Calculated properties

MgAu2Sn in P4/mmm was studied in PBEsol, where its cell volume (Z = 1) equals 75.91 Å³. Within r2SCAN, Ga6Si5 in R-3c, #167 is found to have a cell volume (hexagonal axes) of 1247 Å³ and a number of formula units Z of 6. Within r2SCAN, GaSiS in R-3m is found to have a cell volume (hexagonal axes) of 396.7 Å³ and a number of atoms in the cell of 18. Within r2SCAN, Al5PSr3 in Amm2, #38 is found to have a cell volume (Z = 4) of 928.4 Å³. PdCuO2 in C2/m was studied in PBEsol, where its cell volume equals 201.1 Å³, its number of atoms in the cell equals 16 and its volume per atom equals 12.57 Å³. Co15Lu2Mg2 in P-3m1, #164 was studied in r2SCAN, where its cell volume (19 atoms) equals 250.0 Å³. Bi4S4I3Cl in P3m1 was studied in r²SCAN+D3(BJ), where its cell volume (12 atoms) equals 385.3 Å³. Within r2SCAN, Cu3EuNi2 in P6/mmm, #191 is found to have a cell volume of 86.16 Å³ and a number of formula units Z of 1. In3S4 in C2/m, #12 was studied in r2SCAN, where its cell volume (14 atoms) equals 324.1 Å³. Within r2SCAN, Ge2Ir in I4_1/acd, #142 is found to have a cell volume of 788.2 Å³ and a number of formula units Z of 16. AlC2N2Ti3 in P3m1, #156 was studied in AM05, where its cell volume equals 88.99 Å³, its number of atoms in the cell equals 8 and its volume per atom equals 11.12 Å³. Cd5MgS6 in P3m1, #156 was studied in PET-OMAD-S+D3(BJ) (machine-learned potential), where its cell volume equals 284.1 Å³ and its number of formula units Z equals 1.